First-principles data

Formula	Space group	System	experiment	Functional	Remark	Result
PbZrO4	P2/c	-	-	r²SCAN+rVV10	-	calculated density 7.70 g/cm^3; E_compound − E_competing phases 39 meV per atom; cohesive energy Ec 5.76 eV per atom
amorphous TiO2-ZrO2 (molar ratio 84:16)	-	-	-	r²SCAN+rVV10	a learned potential made the glass	mass density (ρ) 4.28 g/cm^3
amorphous Si59Sc24Ta12Sr5 oxynitride with 8% N	-	-	-	a learned potential	-	mass density (ρ) 3.448 g/cm^3; atomic density 71.127 atoms/nm³; coordination number averaged over all cations 4.695
KVCl6	C2/c	-	-	r²SCAN+rVV10	-	calculated density 2.63 g/cm^3; E_compound − E_competing phases 15 meV per atom; cohesive energy Ec 3.27 eV per atom
CoSi15N32	R-3	-	-	r2SCAN	-	calculated density 4.39 g/cm^3; E_compound − E_competing phases 379 meV per atom; cohesive energy Ec 5.31 eV per atom
BiGa3O6	C2/c	-	-	r2SCAN	-	calculated density 7.07 g/cm^3; E_compound − E_competing phases 41 meV per atom; cohesive energy Ec 4.65 eV per atom
amorphous S60As40	-	-	-	r²SCAN+rVV10	a learned potential made the glass	mass density (ρ) 3.09 g/cm^3
amorphous Al0.6Y0.26Si0.14O0.92N0.43	-	-	-	r²SCAN+rVV10	a learned potential made the glass	mass density (ρ) 3.73 g/cm^3
Mg2ZrSn	P4/nmm	-	-	r2SCAN	-	calculated density 4.67 g/cm^3; E_compound − E_competing phases 221 meV per atom; cohesive energy Ec 3.19 eV per atom; total density of states (TDOS) at EF 0.40 per eV per atom
CaIr5Si3	P4/mmm	-	-	r2SCAN	-	calculated density 13.12 g/cm^3; E_compound − E_competing phases 260 meV per atom; cohesive energy Ec 6.31 eV per atom; total density of states (TDOS) at EF 0.37 per eV per atom
MgSnO	Pmma	-	-	r²SCAN+rVV10	-	calculated density 5.77 g/cm^3; E_compound − E_competing phases 72 meV per atom; cohesive energy Ec 4.66 eV per atom; total density of states (TDOS) at EF 0.15 per eV per atom
Ta5Pb	Cmmm	-	-	r2SCAN	-	calculated density 16.38 g/cm^3; mean nearest-neighbour distance 2.849 Å; a 4.659 Å; unit-cell parameter b 13.79 Å; unit cell dimension c 3.509 Å; mean first-shell distance ⟨R⟩ for the Ta site 3.064 Å
BiNbO4	C2	-	BiNbO4 (phase not stated): density 7.297 g/cm³ (from XRD lattice parameters)	SCAN	-	calculated density 5.00 g/cm^3
amorphous Al57Ca43 oxynitride with 13% N	-	-	-	r²SCAN+rVV10	a learned potential made the glass	mass density (ρ) 2.960 g/cm^3; modulus of elasticity in tension 106.187 GPa; average number of nearest neighbors per cation 4.816; bond length averaged over all bonds 2.103 Å; energy of formation from the elements -2.994 eV per atom
LaAsTe	Pnma	-	-	r2SCAN	-	calculated density 6.54 g/cm^3; E_compound − E_competing phases -45 meV per atom; cohesive energy Ec 4.53 eV per atom
L12 Ti3Al	-	-	Ti3Al (P63/mmc): density 4.2 g/cm³	r2SCAN	-	calculated density 4.27 g/cm^3; total density of states (TDOS) at EF 0.95 per eV per atom
Fe21O23	P1	-	-	r²SCAN+U	-	calculated density 5.56 g/cm^3; E_compound − E_competing phases 42 meV per atom
Ba4Mg3Ga2	C2/m	-	-	r2SCAN	-	calculated density 3.86 g/cm^3
BaSr2H3O3Br3	R3	-	-	r2SCAN	-	calculated density 4.080 g/cm^3; mean nearest-neighbour distance 1.793 Å; a 7.376 Å; unit cell dimension c 15.63 Å; mean bond length at the Sr site for 3-fold coordination 2.476 Å; mean bond length at the Ba site for 3-fold coordination 2.652 Å
Y2Au3Zn	R-3m	-	-	r2SCAN	-	calculated density 11.37 g/cm^3; mean nearest-neighbour distance 2.850 Å; a 5.708 Å; unit cell dimension c 12.95 Å; mean bond length between the Au site and its 12 nearest neighbours 3.026 Å
Cu2C2N2SeO	P3m1	-	-	r2SCAN	-	calculated density 3.331 g/cm^3; mean nearest-neighbour distance 1.431 Å; a 3.811 Å; unit cell dimension c 21.73 Å; mean first-shell distance ⟨R⟩ for the O site 1.255 Å
magnetite (Fe3O4)	Fd-3m	-1% uniaxial strain along [110]	unstrained Fe3O4 (inverse spinel, Fd-3m): density 5.2 g/cm³	r2SCAN	-	calculated density 5.267 g/cm^3; mean nearest-neighbour distance 1.926 Å; shortest Fe–X distance (X in the first shell) 1.874 Å; largest Fe–ligand distance in the first coordination shell 2.077 Å; average Poisson strain 0.644 %
WTi5	R32	-	-	r2SCAN	-	calculated density 6.924 g/cm^3; mean nearest-neighbour distance 2.757 Å; a 5.035 Å; unit cell dimension c 13.87 Å; mean bond length between the Ti site and its 12 nearest neighbours 2.913 Å
Fe70Cr9P21 glass (at.%)	-	-	-	r2SCAN	a learned potential made the glass	mass density (ρ) 6.97 g/cm^3